Computed values

Task: estimate the r²SCAN+U result for LiMnBO3 (P-6).
Answer: first-order pressure coefficient of the electronic gap 9.4 meV/GPa, calculated ∂E$_g$/∂(ln V) -0.96 eV, calculated volume deformation potential of the minimum direct band gap -0.96 eV, volume dependence of the magnetic moment, ∂ln m/∂ln V 0.08 and bulk modulus 101 GPa

Task: estimate the r2SCAN meta-GGA result for Tl2PbMnO6 (R3).
Answer: E$_{hull}$ 112 meV per atom, atomization energy per atom 3.89 eV per atom, volumetric mass density 9.32 g cm⁻³ and formation energy per atom including spin-orbit coupling -1.115 eV per atom